half-Heusler ZrIrAs (F-43m), at 300 K by DFT (r2SCAN) -> third- to second-order force ratio F$_3$/F$_2$ in percent at classical thermal displacements 13, four-phonon scattering as a percentage of all scattering of heat-carrying phonons 4, 100 × κ$_C$/(κ$_P$ + κ$_C$) 1
La$_3$Ga$_3$Al$_2$SnO$_{14}$ (11$\bar{2}$1) (P321, no. 150), alt. termination by DFT (r2SCAN) -> specific surface energy 1.37 J/m2